First-principles data

Compound  Space group  Functional  Result
CsHgBr3  Pm-3m  PBEsol  cell volume (Z = 1) 170.7 Å³
WBC  P-6m2  LDA  volume of the unit cell (3 atoms) 26.35 Å³
Ca2Ag3  Cmce  r2SCAN  volume of the unit cell 490.6 Å³; number of atoms in the cell 20
CsKPb2I6  P4/mmm  PBEsol  volume of the conventional unit cell (10 atoms) 488.7 Å³
Ba2ScAuO6  Fm-3m  PBEsol  unit cell volume 538.1 Å³; number of formula units Z 4
CoNiAgAl3  I4/mmm  LDA  unit cell volume 301.2 Å³; number of formula units Z 4
AgSbTe2  P-3m1  r2SCAN+rVV10  unit-cell volume (8 atoms) 236.8 Å³; volume per atom 29.60 Å³
Na3GdBr6  P21/c  r2SCAN+rVV10  unit cell volume (20 atoms) 579.0 Å³
SrLa12Sn2TcO24  R-3  HSEsol  conventional cell volume (hexagonal axes, Z = 3) 2021 Å³
AlGaSb2  P-4m2  PBEsol  conventional cell volume (4 atoms) 115.8 Å³
PtPdNi2SiGe3  Pm  r2SCAN  volume of the conventional unit cell (Z = 1) 115.8 Å³
Cs2GeI2Br4  I4/mmm  r2SCAN+rVV10  unit cell volume 649.8 Å³; number of formula units Z 2
SrMg2Sb2  P-3m1  r2SCAN  cell volume (Z = 1) 152.1 Å³
Hf2ZrNi4Sb4  I-42m  PBEsol  volume of the unit cell (Z = 2) 429.2 Å³
Ni4AuSn  C2/m  PBEsol  volume of the unit cell 154.8 Å³; number of formula units Z 2; volume per atom 12.90 Å³
Ba2SiAl  R3m  PBEsol  unit cell volume (hexagonal axes, Z = 3) 431.1 Å³; volume per atom 35.92 Å³
Sr2Ti2O5  Pmmm  PET-OMat-S (machine-learned potential)  cell volume V 122.5 Å³; number of atoms in the cell 9
YTaGeH  P4/nmm  r2SCAN+rVV10  volume of the conventional unit cell (Z = 2) 127.4 Å³
Na2GeTeO6  R-3  CAM-B3LYP+SOC  cell volume V (hexagonal axes, Z = 3) 308.9 Å³
Sc3Ge2  R-3  r2SCAN  unit cell volume (hexagonal axes, Z = 9) 941.4 Å³
Mg3Cu2Ga4  C2/m  r2SCAN  cell volume V 302.4 Å³; number of atoms in the cell 18
ScBiS  P4/nmm  r2SCAN  volume of the conventional unit cell (Z = 2) 142.1 Å³; volume per atom 23.69 Å³
Ce4AuAgCu2  Pmmm  PET-OMat-S (machine-learned potential)  cell volume (8 atoms) 175.9 Å³; volume per atom 21.99 Å³
HfPb2  Cmcm  MACE-MPA-0 (machine-learned potential)  cell volume V 303.0 Å³; number of formula units Z 4
AgIn2PSe2  I-4m2  PET-MAD-S 1.6 (machine-learned potential)  unit cell volume 326.1 Å³; number of atoms in the cell 12
Zr5Te4  I4/m  MACE-MPA-0 (machine-learned potential)  volume of the unit cell (Z = 2) 460.0 Å³
antiperovskite Ca3SnO  -  r2SCAN  unit-cell volume (5 atoms) 112.5 Å³
Ba2N  R-3m  PBEsol  unit-cell volume (hexagonal axes) 299.8 Å³; number of atoms in the cell 9
In2Ge2O5  P-3m1  rVV10  cell volume V (Z = 1) 125.6 Å³
RuNiSi  F-43m  rSCAN  cell volume 163.9 Å³; number of formula units Z 4
KAl3SnP4  P3m1  r2SCAN+rVV10  volume of the unit cell (18 atoms) 418.7 Å³
SbBN2  P-3m1  r2SCAN+rVV10  volume of the conventional unit cell 111.9 Å³; number of formula units Z 2; volume per atom 13.99 Å³